Calculated properties

NbOF3 [Fmmm] was studied in r2SCAN+rVV10, where its unit-cell volume equals 532.4 Å³ and its number of formula units Z equals 8. MnCl2 [P-3m1] was studied in rev-vdW-DF2 (remark: not the ground state), where its cell volume equals 66.99 Å³, its number of formula units Z equals 1 and its volume per atom equals 22.33 Å³. Within r2SCAN+rVV10, BaCdBi2 [I4/mmm] is found to have a cell volume V (16 atoms) of 534.9 Å³ and a volume per atom of 33.43 Å³. monoclinic HfMg3N6TiZr [No. 5] was studied in optPBE-vdW, where its volume of the unit cell (24 atoms) equals 264.3 Å³. Within PBEsol+D3, orthorhombic CGe5Sn2 [No. 35] is found to have a unit cell volume of 353.0 Å³ and a number of atoms in the cell of 16. CuAlTe2 [P-4m2] was studied in HSE06+D3, where its unit cell volume equals 105.0 Å³ and its number of formula units Z equals 1. LaZrSi3 [P63/mmc] was studied in DFT (LDA), where its volume of the conventional unit cell equals 202.1 Å³ and its number of formula units Z equals 2. Within DFT (r2SCAN), rhombohedral PbSe3Te2Zn4 [No. 160] is found to have a cell volume (hexagonal axes) of 826.4 Å³ and a number of formula units Z of 3. Within DFT (r2SCAN), Y3NiPt8 [Cm] is found to have a cell volume V (Z = 2) of 434.6 Å³. Within PET-MAD-S 1.6+D3(BJ) (machine-learned potential), monoclinic ordered In2S2Te0.5Se0.5 [No. 8] is found to have a volume of the conventional unit cell (20 atoms) of 488.1 Å³ and a volume per atom of 24.40 Å³. Within r2SCAN+rVV10, tetragonal intermetallic ReAl [No. 129] is found to have a unit cell volume (4 atoms) of 56.08 Å³ and a volume per atom of 14.02 Å³. Within SevenNet-l3i5 (machine-learned potential), LaZnSbSe [P4/nmm] (remark: doubtful: it relaxed to a cell whose proportions differ from the given one's by over 8%) is found to have a volume of the conventional unit cell of 206.5 Å³ and a number of atoms in the cell of 8. triclinic Ga8HgO48Se16Sr3 [No. 1] was studied in hybrid DFT (HSE06), where its unit cell volume (76 atoms) equals 1059 Å³ and its volume per atom equals 13.93 Å³. tetragonal intermetallic Ca2Pr4Zn3 [No. 139] was studied in DFT (r2SCAN), where its volume of the conventional unit cell (Z = 2) equals 550.6 Å³. Within DFT (PBEsol), vacancy-ordered double perovskite Br6Rb2Ti is found to have a cell volume V of 1126 Å³ and a number of atoms in the cell of 36. Within DFT (r2SCAN), cubic intermetallic Ir2VAl [No. 225] is found to have a unit-cell volume (16 atoms) of 221.8 Å³.